Crystal; Symmetry; Case; Theory; Remark; Result
hafnon (HfO4Si); -; Al–Al defect pair (AlSi–AlSi); DFT-HSE06; -; "total spin moment for q = 0 0 μB; total spin moment for q = -2 0 μB"
ferroelectric orthorhombic HfO2; -; Sr–Ta defect pair (SrHf–TaHf); DFT-HSE06; "Sr_Hf–Ta_Hf(-7) may not be converged; some electrons of Sr_Hf–Ta_Hf(-7) may be the host's own"; total spin moment for q = -7 0 μB
α-Al2O3; R-3c, No. 167; Y on the Al site (YAl); DFT-HSE06; -; "total spin moment for q = +1 1 μB; total spin moment for q = 0 0 μB"
α-OSn; P4/nmm, No. 129; H–H defect pair (H_i–H_i); DFT-HSE06; -; "total spin moment for q = +2 0 μB; total spin moment for q = 0 0 μB"
wurtzite AlN; -; Ga–vacancy defect pair (GaAl–VAl); DFT-HSE06; "Ga_Al–v_Al can rearrange into a lower defect; another spin is within 0.1 eV"; total spin moment for q = +1 0 μB
α-quartz O2Si; -; C on the Si site (CSi); DFT-HSE06; "some electrons of C_Si(-2) may be the host's own; the host may rearrange around C_Si(-2)"; total spin moment for q = -2 0 μB
monoclinic O2Zr; -; Ga–Nb defect pair (GaZr–NbZr); DFT-HSE06; -; "total spin moment for q = +1 1 μB; total spin moment for q = 0 0 μB; total spin moment for q = -1 1 μB; total spin moment for q = -2 2 μB"